{"formula": "PtNiO₄", "sg": "P-3m1, trigonal", "case": "superlattice period 3 + 3", "xc": "HSE06", "remark": "doubtful: it includes the strain energy of another functional's geometry", "energy of formation [eV per atom]": -0.5}
{"formula": "cerium orthophosphate (CePO₄)", "sg": "P6₂22, hexagonal", "xc": "r²SCAN+U", "elastic constant (C11) [GPa]": 162, "elastic constant (C12) [GPa]": 61.3, "elastic constant (C13) [GPa]": 60.3, "elastic constant (C33) [GPa]": 228, "elastic constant (C44) [GPa]": 38.0}
{"formula": "GaZn₄", "sg": "R-3m, rhombohedral", "xc": "r²SCAN", "wavelength (dip in reflectance) [nm]": 520, "reflectance (dip in reflectance) [%]": 79}
{"formula": "MnW₂Ti", "sg": "P4/nmm, tetragonal", "case": "(001) in-plane biaxial strain of +2.4%, no out-of-plane cell relaxation", "xc": "MGGAC", "computed band gap [eV]": 0.0}
{"formula": "Cu₃P₄O₁₄", "sg": "P-1, triclinic", "xc": "r²SCAN", "electron density of states mass [m_e]": 14, "effective density of conduction states at 300 K [per cm³]": 1.3e+21, "distance to the next conduction band of its spin [eV]": 0.00, "hole mass [m_e]": 13, "hole density of states mass [m_e]": 14, "effective density of valence states at 300 K [per cm³]": 1.3e+21}
{"formula": "In2Se3-tet/HfNI bilayer", "xc": "r²SCAN+rVV10 with HSE06 band edges", "electron barrier from the lower sheet into the upper [eV]": -0.112}
{"formula": "Ca2MgS3", "sg": "Cc", "xc": "vdW-DF-cx", "mean electron mass [electron masses]": 0.34}
{"formula": "Ti₂Ca₃O₇", "sg": "Imm2, orthorhombic", "xc": "r²SCAN", "nearest neighbours (Ti–O) [Å]": 1.85, "nearest neighbours (Ca–O) [Å]": 2.25}
{"formula": "LiTaRuPb", "sg": "F-43m", "xc": "RPA@r²SCAN", "energy of formation [eV per atom]": -0.1}
{"formula": "CoIr₂MgC", "sg": "P4/mmm, tetragonal", "xc": "PBEsol", "remark": "doubtful", "largest spin moment on one atom [μB]": 0.279}
{"formula": "Zr₃Ca₅F₂₂", "sg": "P2₁2₁2, orthorhombic", "xc": "r²SCAN", "highest phonon frequency [cm-1]": 604, "highest longitudinal phonon frequency at gamma [cm-1]": 604, "mean phonon frequency [cm-1]": 280, "Debye temperature of the mean phonon frequency [K]": 537, "widest phonon gap [cm-1]": 0, "zero point energy [meV/atom]": 52.1}
{"formula": "AlAgP₂O₇", "sg": "P2₁/c, monoclinic", "xc": "HSE06", "computed band gap [eV]": 5.3}
{"formula": "CrAgIO₆", "sg": "P-31c, trigonal", "xc": "HSE06", "computed gap of one spin [eV]": 3.16}
{"formula": "LaBi3Cr4O12", "sg": "Pm", "xc": "r²SCAN+U shifted to the HSE06 gap", "refractive index at long wavelengths": 2.45, "electronic permittivity": 6.01, "refractive index at 589 nm": 2.55, "birefringence at long wavelengths": 0.024, "birefringence at 589 nm": 0.026, "Abbe number": 20}
{"formula": "Ta₂Pr₂O₇Cl₂", "sg": "C2/m, monoclinic", "case": "at T = 300 K", "xc": "r²SCAN", "lattice thermal conductivity [W/(m K)]": 6.5, "isotopically pure lattice thermal conductivity [W/(m K)]": 6.5, "lattice thermal conductivity in 100 nm grains [W/(m K)]": 4.6, "lattice thermal diffusivity [mm²/s]": 2.9, "isochoric heat capacity [MJ/(m³ K)]": 2.25, "heat capacity weighted anharmonic linewidth percent of frequency": 1.7}
{"formula": "Sn₆In₅Sr₄", "sg": "Cmc2₁, orthorhombic", "xc": "r²SCAN", "mean Bader basin volume (Sr) [Å³]": 21.6, "mean Bader basin volume (In) [Å³]": 29.6, "mean Bader basin volume (Sn) [Å³]": 39.7}
{"formula": "Sr3Pd2Al9", "sg": "Immm", "xc": "r²SCAN", "electrons per atom (filled shells, Pd 4d)": 9.4, "band centre from the Fermi level (filled shells, Pd 4d) [eV]": -3.65, "electrons per atom (filled shells, Al 3p)": 2.4, "band centre from the Fermi level (filled shells, Al 3p) [eV]": -2.73}
{"formula": "Na4Fe2O5", "sg": "P21/c", "xc": "r²SCAN+U", "net moment [μB per atom]": 0.0}
{"formula": "SnPtSe₄", "sg": "P2/m, monoclinic", "xc": "HSE06+SOC", "undoped Seebeck coefficient with scattering by density of states (600 K) [μV/K]": 654, "undoped Seebeck coefficient with scattering by density of states (900 K) [μV/K]": 428}
{"formula": "MnKBr₅", "sg": "P-1, triclinic", "xc": "r²SCAN+U+rVV10", "hole mass (along [1−10]) [m_e]": 1.1, "hole mass (at 16° from [11−1]) [m_e]": 7.2, "hole mass (at 10° from c) [m_e]": 23}
{"formula": "TiBe2", "sg": "P6/mmm", "xc": "r²SCAN+rVV10", "energy of formation [eV per atom]": -0.2}
{"formula": "WCrBiO₆", "sg": "P4₂nm, tetragonal", "case": "at T = 600 K", "xc": "r²SCAN+U", "frequency below which heat is carried in 100 nm grains (50%) [cm-1]": 69, "frequency below which heat is carried in 100 nm grains (90%) [cm-1]": 491}
{"formula": "Al₄ZnSr₃O₁₀", "sg": "Pca2₁, orthorhombic", "xc": "r²SCAN+SOC", "r2SCAN gap with the coupling [eV]": 4.29}
{"formula": "SnAg₂Cl₆", "sg": "R-3, rhombohedral", "xc": "r²SCAN+rVV10", "hole mass (in the ab plane) [m_e]": 7.0, "hole mass (along c) [m_e]": 39}
{"formula": "Hf2Ga3Al", "sg": "Cmmm", "xc": "r²SCAN", "field gradient Vzz (Hf) [×10²¹ V/m²]": 7.57, "field gradient's asymmetry (Hf)": 0.30, "quadrupole coupling size (Hf) [MHz]": 617, "highest NQR line (Hf) [MHz]": 131, "field gradient Vzz (Al) [×10²¹ V/m²]": 3.78, "field gradient's asymmetry (Al)": 0.43}
{"formula": "Y₂DyLi₃S₆", "sg": "C2/m, monoclinic", "xc": "r²SCAN", "remark": "4f levels left out", "energy above hull [meV/atom]": 0.0, "density [g/cm³]": 3.75}
{"formula": "BaPdScTe3", "sg": "P21/m", "xc": "r²SCAN+rVV10", "mean Bader basin volume (Ba) [Å³]": 28.0, "mean Bader basin volume (Pd) [Å³]": 20.4, "mean Bader basin volume (Sc) [Å³]": 11.9, "mean Bader basin volume (Te) [Å³]": 40.7}
{"formula": "Pb₃SeSI₂", "sg": "Cm, monoclinic", "case": "superlattice period 1 + 1", "xc": "r²SCAN", "hole mass (harmonic mean over directions) [m_e]": 0.460}
{"formula": "Al₉TaTi₂", "sg": "P-1, triclinic", "case": "Si_Al (site 3 of 4), 1 of 18 replaced", "xc": "HSE06", "density of states within about 0.4 eV of the Fermi level [states/eV per atom]": 0.240}
{"formula": "D03 Fe₃Ge", "xc": "r²SCAN", "strongest Raman line [cm-1]": 207}
{"formula": "AuCuS₄", "sg": "P2/c, monoclinic", "case": "electrons", "xc": "HSE06+SOC", "highest power factor over relaxation time (300 K) [×10¹⁰ W/(m K² s)]": 22, "highest power factor over relaxation time (600 K) [×10¹⁰ W/(m K² s)]": 46, "highest power factor over relaxation time (900 K) [×10¹⁰ W/(m K² s)]": 61}
{"formula": "In₂AgCa₃", "sg": "Cmmm, orthorhombic", "xc": "r²SCAN", "reflectance (450 nm) [%]": 51, "reflectance (550 nm) [%]": 52, "reflectance (633 nm) [%]": 60, "reflectance (650 nm) [%]": 62}